{"formula": "AgAlSe₂(011̄5) slab", "sg": "No. 166", "case": "outermost layer half a layer of Ag, subsurface Se", "xc": "r²SCAN", "surface energy [J/m2]": 0.35}
{"formula": "chalcopyrite CdGeP₂(1 0 0) slab", "sg": "No. 122", "xc": "r2SCAN+rVV10", "surface energy [J/m2]": 0.96}
{"formula": "Ti₃W₆Co(1 1 0) slab", "sg": "No. 123", "xc": "r²SCAN", "surface energy [J/m2]": 2.99}
{"formula": "BiZr₂O₂(0 0 1) slab", "sg": "No. 139", "xc": "r2SCAN+rVV10", "surface energy [J/m2]": 1.17}